{"compound": "Nb3W", "space_group": "Immm", "method": "r2SCAN", "cell volume [Å³]": 139.2, "number of formula units Z": 2, "volume per atom [Å³]": 17.41}
{"compound": "K4EuGe2Se6", "space_group": "C2, #5", "method": "r2SCAN+rVV10", "conventional cell volume [Å³]": 777.7, "number of atoms in the cell": 26}
{"compound": "LuPd4In", "space_group": "F-43m, #216", "method": "LDA", "volume of the conventional unit cell [Å³]": 401.2, "number of formula units Z": 4}
{"compound": "V6MoSe14", "space_group": "Cm, #8", "method": "r2SCAN+D4", "cell volume V (Z = 2) [Å³]": 863.5, "volume per atom [Å³]": 20.56}
{"compound": "rock salt NaBr", "method": "r2SCAN", "cell volume [Å³]": 210.9, "number of atoms in the cell": 8}
{"compound": "NbMoC2", "space_group": "P-62m, #189", "method": "HSE06", "unit cell volume [Å³]": 128.7, "number of formula units Z": 3}
{"compound": "Cu3Ni2", "space_group": "C2/m, #12", "method": "SevenNet-l3i5 (machine-learned potential)", "unit cell volume (10 atoms) [Å³]": 112.3, "volume per atom [Å³]": 11.23}
{"compound": "Al2SbAs", "space_group": "R3m, #160", "method": "r2SCAN", "volume of the conventional unit cell (hexagonal axes) [Å³]": 627.0, "number of atoms in the cell": 24}
{"compound": "Na4Cu2O3", "space_group": "Cmcm, #63", "method": "r2SCAN+U", "cell volume (36 atoms) [Å³]": 481.3, "volume per atom [Å³]": 13.37}
{"compound": "SrRu2Si2", "space_group": "I4/mmm, #139", "method": "r2SCAN", "volume of the unit cell [Å³]": 183.4, "number of formula units Z": 2}
{"compound": "NbP2", "space_group": "C2/m, #12", "method": "r2SCAN+rVV10", "unit cell volume (12 atoms) [Å³]": 191.8}
{"compound": "CaHfSiGeO7", "space_group": "P1", "method": "HSE06", "cell volume [Å³]": 140.9, "number of formula units Z": 1, "volume per atom [Å³]": 12.81}
{"compound": "TiWMoSi6", "space_group": "Fmm2, #42", "method": "PBEsol", "unit cell volume (36 atoms) [Å³]": 485.8}
{"compound": "PtCo4Al5", "space_group": "P4/m, #83", "method": "PET-OMat-S (machine-learned potential)", "unit-cell volume (10 atoms) [Å³]": 122.7}
{"compound": "KY(TeO3)2", "space_group": "Pnma, #62", "method": "revTPSS", "volume of the conventional unit cell (40 atoms) [Å³]": 711.2}
{"compound": "Li2BaAsP", "space_group": "Fmm2", "method": "LDA", "cell volume [Å³]": 393.5, "number of formula units Z": 4}